First-principles data

r²SCAN gives ZrPd4Au3 (space group I4/mmm) an EFG asymmetry parameter η at the Zr site of 0.00, an EFG V_zz (Pd) of -6.45 ×10²¹ V/m² and an EFG asymmetry parameter η at the Pd site of 0.04. r2SCAN+rVV10 gives Ca4BiSbN (space group I4mm) a per-atom electron population of the occupied Sb(5p) states of 4.8, an E_F-referenced center of mass of the occupied Sb 5p partial DOS of -1.03 eV, a per-atom electron population of the occupied N(2p) states of 4.8 and an E_F-referenced center of mass of the occupied N 2p partial DOS of -1.22 eV. MACE-MPA-0 (machine-learned potential) predicts that tetragonal Ir1 La1 O1 Si1 (space group #129) has a lowest Γ-point phonon frequency excluding acoustic modes (imaginary reported as negative) of 61.58 cm⁻¹. r2SCAN with spin–orbit coupling gives electrons in Li5ReN4 (space group Pmmn) a thermopower S with 1e+18 carriers/cm³ at 300 K of -596 uV/K, a thermopower S with 1e+19 carriers/cm³ at 300 K of -398 uV/K, a thermopower S with 1e+20 carriers/cm³ at 300 K of -208 uV/K and a thermopower S with 1e+21 carriers/cm³ at 300 K of -68 uV/K.